WC-type ZrS (P-6m2) | r²SCAN | field gradient Vzz (Zr) 1.56 ×10²¹ V/m² | field gradient's asymmetry (Zr) 0.00 | quadrupole coupling size (Zr) 6.64 MHz | highest NQR line (Zr) 1.99 MHz | field gradient Vzz (S) 0.96 ×10²¹ V/m² | field gradient's asymmetry (S) 0.00
tantalum nickel boride TaNi2B4 (No. 71) | r²SCAN | field gradient Vzz (Ta) -11.5 ×10²¹ V/m² | field gradient's asymmetry (Ta) 0.24 | quadrupole coupling size (Ta) 879 MHz | highest NQR line (Ta) 187 MHz | field gradient Vzz (Ni) -3.61 ×10²¹ V/m² | field gradient's asymmetry (Ni) 0.64
strontium zirconium tin oxide Sr2ZrSnO6 (No. 14) | r²SCAN | field gradient Vzz (Sr) -4.37 ×10²¹ V/m² | field gradient's asymmetry (Sr) 0.55 | quadrupole coupling size (Sr) 32.3 MHz | highest NQR line (Sr) 5.24 MHz | field gradient Vzz (Zr) 0.88 ×10²¹ V/m² | field gradient's asymmetry (Zr) 0.47
Y-Hg-In compound YHgIn2 (No. 123) | r²SCAN | field gradient Vzz (Y) 0.31 ×10²¹ V/m² | field gradient's asymmetry (Y) 0.00 | field gradient Vzz (In) 13.5 ×10²¹ V/m² | field gradient's asymmetry (In) 0.24 | quadrupole coupling size (In) 251 MHz | highest NQR line (In) 41.7 MHz
Sr-Ag-Al compound SrAg2Al (No. 166) | r²SCAN | field gradient Vzz (Al) 2.53 ×10²¹ V/m² | field gradient's asymmetry (Al) 0.00 | quadrupole coupling size (Al) 8.95 MHz | highest NQR line (Al) 2.69 MHz
Ba-Sr-Pt compound Ba3Sr6Pt (No. 166) | r²SCAN | field gradient Vzz (Ba) 2.70 ×10²¹ V/m² | field gradient's asymmetry (Ba) 0.20 | quadrupole coupling size (Ba) 15.4 MHz | highest NQR line (Ba) 7.75 MHz
TbNi(SO4)(OH)3 (No. 19) | r²SCAN+U | field gradient Vzz (Ni) 7.13 ×10²¹ V/m² | field gradient's asymmetry (Ni) 0.45 | quadrupole coupling size (Ni) 27.9 MHz | highest NQR line (Ni) 14.4 MHz | field gradient Vzz (S) 1.40 ×10²¹ V/m² | field gradient's asymmetry (S) 0.27
BaAu2GeS4 (No. 23) | r²SCAN+rVV10 | field gradient Vzz (S) -12.5 ×10²¹ V/m² | field gradient's asymmetry (S) 0.88 | quadrupole coupling size (S) 21.0 MHz | highest NQR line (S) 11.8 MHz
La-Co-Ni-Sn compound La6CoNiSn2 (No. 139) | r²SCAN | field gradient Vzz (Co) -13.0 ×10²¹ V/m² | field gradient's asymmetry (Co) 0.00 | quadrupole coupling size (Co) 132 MHz | highest NQR line (Co) 28.2 MHz | field gradient Vzz (Ni) 11.2 ×10²¹ V/m² | field gradient's asymmetry (Ni) 0.00
K2TlVTe4 (I-42m) | r²SCAN+rVV10 | field gradient Vzz (V) -3.43 ×10²¹ V/m² | field gradient's asymmetry (V) 0.00 | quadrupole coupling size (V) 4.31 MHz | highest NQR line (V) 0.923 MHz | field gradient Vzz (Te) 12.6 ×10²¹ V/m² | field gradient's asymmetry (Te) 0.50
CaIr3Si2 (Imma) | r²SCAN | field gradient Vzz (Ca) 1.75 ×10²¹ V/m² | field gradient's asymmetry (Ca) 0.39 | quadrupole coupling size (Ca) 1.73 MHz | highest NQR line (Ca) 0.365 MHz | field gradient Vzz (Si) -3.25 ×10²¹ V/m² | field gradient's asymmetry (Si) 0.65
Na2FeAtO6 (No. 14) | r²SCAN+U | field gradient Vzz (At) 4.13 ×10²¹ V/m² | field gradient's asymmetry (At) 0.42
Bi6SnSe10 (R-3m) | r²SCAN+rVV10 | field gradient Vzz (Sn) -0.035 ×10²¹ V/m² | field gradient's asymmetry (Sn) 0.00
Sr2Au2SbAs (No. 187) | r²SCAN+rVV10 | field gradient Vzz (Sr) 0.10 ×10²¹ V/m² | field gradient's asymmetry (Sr) 0.00 | quadrupole coupling size (Sr) 0.724 MHz | highest NQR line (Sr) 0.121 MHz | field gradient Vzz (Sb) -18.0 ×10²¹ V/m² | field gradient's asymmetry (Sb) 0.00
Hf-Nb-Rh compound Hf6NbRh5 (No. 71) | r²SCAN | field gradient Vzz (Nb) -0.76 ×10²¹ V/m² | field gradient's asymmetry (Nb) 0.95 | quadrupole coupling size (Nb) 5.89 MHz | highest NQR line (Nb) 0.907 MHz
TbAg3(CN)6·3H2O (No. 193) | r²SCAN+rVV10 | field gradient Vzz (H) 3.92 ×10²¹ V/m² | field gradient's asymmetry (H) 0.14 | quadrupole coupling size (H) 0.271 MHz | highest NQR line (H) 0.213 MHz
ordered BaGa1.5Al2.5 (No. 115) | r²SCAN | field gradient Vzz (Ba) 3.90 ×10²¹ V/m² | field gradient's asymmetry (Ba) 0.19 | quadrupole coupling size (Ba) 22.2 MHz | highest NQR line (Ba) 11.2 MHz
thallium yttrium gallium iodide Tl2YGaI6 (No. 146) | r²SCAN+rVV10 | field gradient Vzz (Y) 0.34 ×10²¹ V/m² | field gradient's asymmetry (Y) 0.00 | field gradient Vzz (Ga) 0.57 ×10²¹ V/m² | field gradient's asymmetry (Ga) 0.00 | quadrupole coupling size (Ga) 2.37 MHz | highest NQR line (Ga) 1.18 MHz
vanadium gallium nitride V3GaN (No. 63) | r²SCAN | field gradient Vzz (Ga) 6.77 ×10²¹ V/m² | field gradient's asymmetry (Ga) 0.37 | quadrupole coupling size (Ga) 28.0 MHz | highest NQR line (Ga) 14.3 MHz | field gradient Vzz (N) -0.86 ×10²¹ V/m² | field gradient's asymmetry (N) 0.60
RbCdSb (P63/mmc) | r²SCAN+rVV10 | field gradient Vzz (Rb) -1.30 ×10²¹ V/m² | field gradient's asymmetry (Rb) 0.00 | quadrupole coupling size (Rb) 4.20 MHz | highest NQR line (Rb) 2.10 MHz | field gradient Vzz (Cd) 21.1 ×10²¹ V/m² | field gradient's asymmetry (Cd) 0.00
vanadium gallium germanide V2GaGe2 (No. 64) | r²SCAN | field gradient Vzz (Ga) 13.9 ×10²¹ V/m² | field gradient's asymmetry (Ga) 0.41 | quadrupole coupling size (Ga) 57.7 MHz | highest NQR line (Ga) 29.6 MHz
Cu2FeSiSe4 (No. 121) | r²SCAN | field gradient Vzz (Si) 0.24 ×10²¹ V/m² | field gradient's asymmetry (Si) 0.06 | field gradient Vzz (Se) 23.9 ×10²¹ V/m² | field gradient's asymmetry (Se) 0.09
calcium indium plutonium bromide CaInPuBr6 (No. 163) | r²SCAN+U | field gradient Vzz (Ca) 0.21 ×10²¹ V/m² | field gradient's asymmetry (Ca) 0.43 | quadrupole coupling size (Ca) 0.207 MHz | highest NQR line (Ca) 0.043 MHz | field gradient Vzz (In) 0.198 ×10²¹ V/m² | field gradient's asymmetry (In) 0.85
Gd2YMg3AgAu2 (No. 38) | r²SCAN | field gradient Vzz (Ag) 2.57 ×10²¹ V/m² | field gradient's asymmetry (Ag) 0.95
MgCd3Te4 (P-43m) | r²SCAN+rVV10 | field gradient Vzz (Mg) 0.00 ×10²¹ V/m² | field gradient Vzz (Cd) 0.51 ×10²¹ V/m² | field gradient's asymmetry (Cd) 0.00 | field gradient Vzz (Te) -9.21 ×10²¹ V/m² | field gradient's asymmetry (Te) 0.00
Sc-Ni-Ga compound ScNiGa3 (No. 62) | r²SCAN | field gradient Vzz (Sc) 1.73 ×10²¹ V/m² | field gradient's asymmetry (Sc) 0.39 | quadrupole coupling size (Sc) 9.21 MHz | highest NQR line (Sc) 1.94 MHz | field gradient Vzz (Ni) 1.15 ×10²¹ V/m² | field gradient's asymmetry (Ni) 0.57
scandium bismuth antimonide Sc2BiSb (No. 194) | r²SCAN+rVV10 | field gradient Vzz (Sc) -1.07 ×10²¹ V/m² | field gradient's asymmetry (Sc) 0.00 | quadrupole coupling size (Sc) 5.67 MHz | highest NQR line (Sc) 1.21 MHz | field gradient Vzz (Bi) -4.72 ×10²¹ V/m² | field gradient's asymmetry (Bi) 0.00
rubidium thallium neptunium oxide Rb2TlNp2O7 (No. 2) | r²SCAN+U | field gradient Vzz (Tl) -1.54 ×10²¹ V/m² | field gradient's asymmetry (Tl) 0.13
BaPbGeS4 (P21/m) | r²SCAN+rVV10 | field gradient Vzz (Ba) 4.16 ×10²¹ V/m² | field gradient's asymmetry (Ba) 0.74 | quadrupole coupling size (Ba) 23.8 MHz | highest NQR line (Ba) 12.9 MHz | field gradient Vzz (Pb) 18.5 ×10²¹ V/m² | field gradient's asymmetry (Pb) 0.22
barium ruthenium iridium silicide Ba2RuIrSi2 (No. 115) | r²SCAN+rVV10 | field gradient Vzz (Ba) -7.16 ×10²¹ V/m² | field gradient's asymmetry (Ba) 0.03 | quadrupole coupling size (Ba) 40.9 MHz | highest NQR line (Ba) 20.4 MHz | field gradient Vzz (Ru) 6.60 ×10²¹ V/m² | field gradient's asymmetry (Ru) 0.00
Ca-Mg-Pd compound CaMg3Pd (No. 62) | r²SCAN | field gradient Vzz (Ca) 1.96 ×10²¹ V/m² | field gradient's asymmetry (Ca) 0.59 | quadrupole coupling size (Ca) 1.93 MHz | highest NQR line (Ca) 0.399 MHz | field gradient Vzz (Pd) -2.86 ×10²¹ V/m² | field gradient's asymmetry (Pd) 0.14
Y-Hf-Pt compound Y2HfPt9 (No. 123) | r²SCAN | field gradient Vzz (Y) 0.57 ×10²¹ V/m² | field gradient's asymmetry (Y) 0.00 | field gradient's asymmetry (Hf) 0.00